DFT results

Sr₃Au₂Zn₂Sb₄ (P-3m1, #164); r²SCAN+rVV10; unit-cell volume: 302.5 Å³; number of formula units Z: 1
NaGaCl₃Br (P1, #1); r2SCAN; unit-cell volume: 177.9 Å³; number of formula units Z: 1
Hf₃Si₂ (P4/mbm, #127); optB86b-vdW; unit-cell volume: 178.7 Å³; number of atoms in the cell: 10
KLuHf₂O₆ (P2₁/m, #11); PBE; unit-cell volume: 264.6 Å³; number of atoms in the cell: 20
PtNiCu₂ (P4/mmm, #123); vdW-DF2; unit-cell volume (Z = 1): 55.77 Å³
ZrMoGe₂Sb₂ (P4mm, #99); PBEsol; unit-cell volume (Z = 1): 114.2 Å³
Ru (Im-3m); PBE; unit-cell volume (2 atoms): 28.46 Å³; volume per atom: 14.23 Å³
Ta₂Nb₂C₃ (R-3m, #166); r2SCAN; unit-cell volume (hexagonal axes): 260.4 Å³; number of atoms in the cell: 21
KNiCoF6 (P2/m); r²SCAN+U; unit-cell volume (9 atoms): 121.0 Å³; volume per atom: 13.44 Å³
Sr₂LaTaO₆ (P2₁/c, #14); r2SCAN; unit-cell volume (Z = 2): 301.2 Å³
Nb2Ir3Ru3 (P-3m1); MACE-MPA-0 (machine-learned potential); unit-cell volume: 240.7 Å³; number of atoms in the cell: 16; volume per atom: 15.04 Å³
BaRu₂BGe₂ (P4/mmm, #123); PBEsol; unit-cell volume: 106.5 Å³; number of formula units Z: 1
Sc6RuN4 (I4/mmm); r2SCAN; unit-cell volume (22 atoms): 294.4 Å³; volume per atom: 13.38 Å³
FeI₂ (P-3m1, #164); rev-vdW-DF2; unit-cell volume (3 atoms): 89.94 Å³
BeCd₂O₃ (Imm2, #44); PET-OMat-S (machine-learned potential); unit-cell volume: 154.6 Å³; number of formula units Z: 2
MgCdSi2As4 (I-4); MACE-MPA-0 (machine-learned potential); unit-cell volume: 390.5 Å³; number of atoms in the cell: 16